First-principles data

cristobalite-type boron phosphate / PET-OMat-S (machine-learned potential) / conventional cell volume 132.0 Å³ / number of formula units Z 2
ZrSc2MgN4 (I-42m) / PBE0 / conventional cell volume (Z = 2) 229.1 Å³
Zn2Sn4Pb2SeS7 (P1) / DFT (PBEsol) / conventional cell volume 386.3 Å³ / number of formula units Z 1
zinc blende gallium(III) nitride (F-43m) / PET-OMat-S (machine-learned potential) / conventional cell volume (Z = 4) 94.06 Å³ / volume per atom 11.76 Å³
rock salt zirconium monocarbide (Fm-3m) / MS2 / conventional cell volume 103.6 Å³ / number of formula units Z 4
ordered GaAs0.25P0.75 (P-43m) / PBE+D3 / conventional cell volume (8 atoms) 172.0 Å³
Y6Mg23Ge (Fm-3m) / r2SCAN meta-GGA / conventional cell volume 2926 Å³ / number of atoms in the cell 120 / volume per atom 24.38 Å³
Ca3HfCAs2 (P-6m2) / DFT (PBEsol) / conventional cell volume (Z = 1) 164.5 Å³
VNaF3 (Fddd) / r2SCAN+rVV10 / conventional cell volume 1097 Å³ / number of formula units Z 16 / volume per atom 13.71 Å³
SnHfS4 (P-4m2) / DFT (PBEsol) / conventional cell volume (6 atoms) 124.9 Å³
K3SrP2O8 (C2/m) / r2SCAN meta-GGA / conventional cell volume (28 atoms) 437.9 Å³ / volume per atom 15.64 Å³
Ga5YLa4 (P4/mmm) / DFT (PBEsol) / conventional cell volume 248.0 Å³ / number of atoms in the cell 10 / volume per atom 24.80 Å³
AlGaSb2 (R3m) / MACE-MPA-0 (machine-learned potential) / conventional cell volume (hexagonal axes) 358.4 Å³ / number of formula units Z 3
AgZr4 (I4/mmm) / r2SCAN meta-GGA / conventional cell volume (Z = 2) 219.4 Å³
In3Na3SeS5 (P31m) / r2SCAN meta-GGA / conventional cell volume (12 atoms) 259.9 Å³
CuRhZrSc (F-43m) / DFT (PBEsol) / conventional cell volume (Z = 4) 268.1 Å³ / volume per atom 16.76 Å³
SiO2 (I41/amd) / DFT (PBE) / conventional cell volume 106.1 Å³ / number of atoms in the cell 12
MnNaRbI4 (P21/m) / r2SCAN+U+rVV10 / conventional cell volume 559.6 Å³ / number of atoms in the cell 14 / volume per atom 39.97 Å³
ZnSnAs2 (zinc tin arsenide) (R3m) / PET-OMat-S (machine-learned potential) / conventional cell volume (hexagonal axes) 316.4 Å³ / number of atoms in the cell 12
LiPCl6 (R-3) / r2SCAN meta-GGA / conventional cell volume (hexagonal axes, 24 atoms) 523.2 Å³
PtCs2I4 (I4/mmm) / r2SCAN+rVV10 / conventional cell volume (Z = 2) 683.2 Å³
Sn3Se2S4 (P-1) / MACE-MPA-0+D3(BJ) (machine-learned potential) / conventional cell volume 209.1 Å³ / number of formula units Z 1
NiS (nickel monosulfide) (F-43m) / r2SCAN meta-GGA / conventional cell volume (Z = 4) 125.1 Å³
Mo2WTe6 (R3m) / HSE06+D3 / conventional cell volume (hexagonal axes, 27 atoms) 620.2 Å³ / volume per atom 22.97 Å³